Simulation summary

r2SCAN+rVV10 gives the point defect V_{Se}^0 in Bi3SbSe6 in P2_1/m, no. 11 (Wyckoff position 2e at (0.23, 0.25, 0.26), Se-rich limit) an E_f of 1.61 eV.
DFT-r2SCAN gives the point defect V_{Mg}^0 in SrMg2Ag in Cmcm, no. 63 (magnesium-rich environment) an E_f of 1.14 eV.
DFT-r2SCAN gives the point defect V_{Se}^0 in chalcopyrite CuGaSe2 (selenium-rich environment) an E_f of 2.89 eV.
DFT-HSE06 gives a neutral Te interstitial in Pb3SnSeTe3 in Pmm2 (32-atom cell, from the pure elements) (remark: doubtful: it includes the strain energy of another functional's geometry) an E_f of 1.32 eV.
r2SCAN+U predicts that the point defect V_{Ca}^0 in cubic CaMn7O12 (calcium-rich environment) has an E_f of 6.99 eV.
DFT-HSE06 gives a neutral Rb-on-Cs antisite in CsRbMg2Bi2 in P4mm (48-atom cell, from the pure elements) (remark: doubtful: it includes the strain energy of another functional's geometry) an E_f of 0.03 eV.
DFT-r2SCAN gives the point defect V_{O}^0 in Pr3UO6Cl3 in P6_3/m, no. 176 (oxygen-rich environment) an E_f of 3.79 eV.
DFT-r2SCAN predicts that the point defect V_{Pt}^0 in SrPtSi in P2_13, no. 198 (platinum-rich environment) has an E_f of 3.54 eV.
optPBE-vdW predicts that the point defect C_{As}^0 in Ti4C2AsP in P-6m2, no. 187 (supercell size: 32 atoms, reference: pure elements) (remark: doubtful: it includes the strain energy of another functional's geometry) has an E_f of 2.38 eV.
DFT-r2SCAN gives the point defect Te_{S}^0 in Cd3ZnSTe3 in Amm2, no. 38 (supercell size: 32 atoms, reference: pure elements) an E_f of 0.03 eV.
r2SCAN+U gives the point defect V_{O}^0 in double perovskite Y2CoMnO6 (Wyckoff position 4e at (0.15, 0.19, 0.45), O-rich limit) an E_f of 4.38 eV.
r2SCAN+D3(BJ)-ATM predicts that a neutral B interstitial in YSc2GaN in P4/mmm (30-atom cell, from the pure elements) has an E_f of 0.13 eV.
DFT-r2SCAN predicts that the point defect V_{O}^0 in AgNbO3 in R3c, no. 161 (oxygen-rich environment) has an E_f of 4.38 eV.
SOGGA11 gives the point defect V_{Sr}^0 in BaSrSi in Pnma, no. 62 (supercell size: 24 atoms, reference: pure elements) (remark: doubtful: it includes the strain energy of another functional's geometry) an E_f of 1.83 eV.
SOGGA11 gives the point defect V_{Al}^0 (site 4 of 4) in GaAl4B3N8 in Cm, no. 8 (supercell size: 32 atoms, reference: pure elements) (remark: doubtful: it includes the strain energy of another functional's geometry) an E_f of 9.53 eV.
MS0 predicts that the point defect V_{Mg}^0 in CaMgGe in P4/nmm, no. 129 (supercell size: 48 atoms, reference: pure elements) (remark: doubtful: it includes the strain energy of another functional's geometry) has an E_f of 1.52 eV.
vdW-DF gives a neutral Y vacancy (site 1 of 2) in Y2Sc3InN6 in Pmm2 (24-atom cell, from the pure elements) (remark: doubtful: it includes the strain energy of another functional's geometry) an E_f of 8.56 eV.